Calculations on BaSbO₂Cl [Cmcm, No. 63] with r²SCAN yield an isochoric heat capacity C_V at T = 50 K of 34.5 J/(mol K), an isochoric heat capacity C_V at T = 100 K of 65.5 J/(mol K), an isochoric heat capacity C_V at T = 200 K of 95.5 J/(mol K), an isochoric heat capacity C_V at T = 298 K of 108.5 J/(mol K), an isochoric heat capacity C_V at T = 600 K of 120.0 J/(mol K) and an isochoric heat capacity C_V at T = 1000 K of 123.0 J/(mol K).
Calculations on Zr₂CoGa₃ [P6₃/mmc, No. 194] with r²SCAN yield an E_hull of 35 meV/atom, an atomization energy per atom of 4.67 eV/atom, a DOS at E_F of 0.40 per eV per atom, a Sommerfeld constant without mass enhancement of 5.64 mJ/(mol K²) and a crystal density of 7.71 g cm⁻³.
With r²SCAN, we obtain for Ru₂NbAl [P4/mmm, No. 123] an E_hull of 94 meV/atom, an atomization energy per atom of 6.31 eV/atom, a DOS at E_F of 0.27 per eV per atom, a Sommerfeld constant without mass enhancement of 2.52 mJ/(mol K²) and a crystal density of 9.17 g cm⁻³.
With r²SCAN with the coupling to phonons, we obtain for VSi₂ [Fddd, No. 70] (spin-orbit: if heavy) a Sommerfeld constant from r2SCAN with any spin-orbit coupling correction included of 4.00 mJ/(mol K²). Experiment gives VSi2 (P6222) a Sommerfeld coefficient of 6.06 mJ/(mol K²) (low-temperature specific heat).
Calculations on ZrCoGa [P6̄2m, No. 189] with r²SCAN, harmonic yield a vibrational entropy S_vib at 298 K (r2SCAN) of 93.9 J/(mol K), a largest vibrational wavenumber at the Brillouin-zone centre (r2SCAN, LO shift omitted) of 240 cm^-1, a frequency of the most unstable phonon mode from r2SCAN (negative, or 0 if all modes are stable) of 0 cm^-1, a frequency of the lowest-lying optic mode at the Brillouin-zone centre (r²SCAN, imaginary taken as negative) of 115 cm^-1, a mean vibrational frequency from the r²SCAN functional of 174 cm^-1 and a zero-point energy (ZPE) calculated with r2SCAN of 32.3 meV/atom.
Calculations on YFeGe [I4/mmm, No. 139] with PBEsol+DMFT yield a coefficient of the T-linear term in the electronic heat capacity of 6.630 mJ/(mol K²).
With r²SCAN, we obtain for Ag₂Ga₇ [P3̄1m, No. 162] an E_hull of 106 meV/atom, an atomization energy per atom of 2.74 eV/atom, a DOS at E_F of 0.36 per eV per atom, a Sommerfeld constant without mass enhancement of 7.65 mJ/(mol K²) and a crystal density of 7.45 g cm⁻³.
With r²SCAN, we obtain for Ti₃Ni₂Rh [P2/m, No. 10] an E_hull of 44 meV/atom, an atomization energy per atom of 5.31 eV/atom, a DOS at E_F of 0.85 per eV per atom, a Sommerfeld constant without mass enhancement of 11.94 mJ/(mol K²) and a crystal density of 7.29 g cm⁻³.
With PBEsol+DMFT, we obtain for La₄Ti₂MgZnN₂ [I4/mmm, No. 139] a coefficient of the T-linear term in the electronic heat capacity of 65.03 mJ/(mol K²).
Calculations on MoCoGa [I4mm] with r²SCAN yield an E_hull of 103 meV/atom, an atomization energy per atom of 4.46 eV/atom, a DOS at E_F of 0.45 per eV per atom, a Sommerfeld constant without mass enhancement of 3.15 mJ/(mol K²) and a crystal density of 9.46 g cm⁻³.
With r²SCAN, we obtain for Pd₅TlTe [P4/mmm, No. 123] an E_hull of 0.0 meV/atom, an atomization energy per atom of 3.84 eV/atom, a DOS at E_F of 0.38 per eV per atom, a Sommerfeld constant without mass enhancement of 6.37 mJ/(mol K²), a crystal density of 11.47 g cm⁻³ and a formation energy with SOC of -0.287 eV/atom.
Calculations on TaNb₂WTe₈ [P6̄m2, No. 187] with PBEsol+DMFT yield a coefficient of the T-linear term in the electronic heat capacity of 28.04 mJ/(mol K²).
Calculations on TbSb₃Se₆ [P2₁/m, No. 11] with r²SCAN+rVV10, harmonic yield a ratio of the frequencies just above and just below the lowest phonon gap in r2SCAN (1 for a gapless spectrum) of 1, a zero-point energy (ZPE) calculated with r2SCAN of 22.4 meV/atom and a vibrational entropy S_vib at 298 K (r2SCAN) of 421 J/(mol K).
With r²SCAN, we obtain for Y₄Pt₃Ga₁₆ [P4/mmm, No. 123] an E_hull of 0.0 meV/atom, an atomization energy per atom of 4.11 eV/atom, a DOS at E_F of 0.22 per eV per atom, a Sommerfeld constant without mass enhancement of 11.7 mJ/(mol K²), a crystal density of 8.15 g cm⁻³ and a formation energy with SOC of -0.669 eV/atom.
With r²SCAN, we obtain for Sc3In2AlN6 [P2/m] a min. optical phonon freq. at Γ (imag. as negative) of 120.2 cm^-1, an average linear thermal expansion coefficient at 300 K of 9.280 ppm/K, a macroscopic Grüneisen parameter at 300 K of 2.022, a C_p at 300 K of 238.2 J/(mol K) and an entropy at 298.15 K of 220.2 J/(mol K).
Calculations on HfPbO₄ [Cmmm, No. 65] with GGA-PBEsol yield a min. optical phonon freq. at Γ (imag. as negative) of 93.87 cm^-1, an average linear thermal expansion coefficient at 300 K of 3.162 ppm/K, a macroscopic Grüneisen parameter at 300 K of 0.657, a C_p at 300 K of 119.52 J/(mol K) and an entropy at 298.15 K of 135.24 J/(mol K).
With PET-OMAD-S (machine-learned potential), we obtain for SrMg₅Sb₄ [P3̄m1, No. 164] a min. optical phonon freq. at Γ (imag. as negative) of 45.91 cm^-1, an average linear thermal expansion coefficient at 300 K of 19.35 ppm/K, a macroscopic Grüneisen parameter at 300 K of 1.652, a C_p at 300 K of 244.3 J/(mol K) and an entropy at 298.15 K of 386.9 J/(mol K).
Calculations on La3SbP2 [Immm] with r²SCAN+rVV10 yield an E_hull of 45 meV/atom, an atomization energy per atom of 5.44 eV/atom, a DOS at E_F of 0.06 per eV per atom, a Sommerfeld constant without mass enhancement of 0.78 mJ/(mol K²), a crystal density of 5.54 g cm⁻³ and a formation energy with SOC of -1.678 eV/atom.
Calculations on Ir2RhAg [Pmm2] with PBEsol+DMFT yield a coefficient of the T-linear term in the electronic heat capacity of 10.424 mJ/(mol K²).
With r²SCAN, we obtain for YIr₂Ga₅ [Immm, No. 71] an E_hull of 130 meV/atom, an atomization energy per atom of 4.65 eV/atom, a DOS at E_F of 0.38 per eV per atom, a Sommerfeld constant without mass enhancement of 7.20 mJ/(mol K²), a crystal density of 9.72 g cm⁻³ and a formation energy with SOC of -0.574 eV/atom.
With r²SCAN, we obtain for NbCuGeSi [P4/nmm, No. 129] an E_hull of 42 meV/atom, an atomization energy per atom of 5.07 eV/atom, a DOS at E_F of 0.22 per eV per atom, a Sommerfeld constant without mass enhancement of 2.12 mJ/(mol K²) and a crystal density of 7.33 g cm⁻³.
With r²SCAN, we obtain for double perovskite Sr₂DyRuO₆ an isochoric heat capacity C_V at T = 50 K of 41 J/(mol K), an isochoric heat capacity C_V at T = 100 K of 100 J/(mol K), an isochoric heat capacity C_V at T = 200 K of 170 J/(mol K), an isochoric heat capacity C_V at T = 298 K of 203 J/(mol K), an isochoric heat capacity C_V at T = 600 K of 235 J/(mol K) and an isochoric heat capacity C_V at T = 1000 K of 244 J/(mol K).
Calculations on KCuPaS₄ [P2₁/m, No. 11] with r²SCAN yield an E_hull of 27 meV/atom, an atomization energy per atom of 4.63 eV/atom, a DOS at E_F of 0.11 per eV per atom, a Sommerfeld constant without mass enhancement of 1.82 mJ/(mol K²), a crystal density of 4.85 g cm⁻³ and a formation energy with SOC of -1.361 eV/atom.
With r²SCAN, we obtain for Mg₂Ag [Fd3̄m, No. 227] an E_hull of 0.0 meV/atom, an atomization energy per atom of 2.26 eV/atom, a DOS at E_F of 0.27 per eV per atom, a Sommerfeld constant without mass enhancement of 1.95 mJ/(mol K²) and a crystal density of 4.37 g cm⁻³.